{"formula": "Mg3CdZn2O6", "sg": "P3m1", "xc": "PBEsol", "remark": "doubtful: two programs disagree under PBEsol", "lattice thermal conductivity along the c axis at 300 K [W/(m K)]": 3.721}